Calculated properties

ScPd₇Te₂ (space group #139) by r2SCAN → interband ε2 (3 eV) 12, interband ε2 (5 eV) 6.6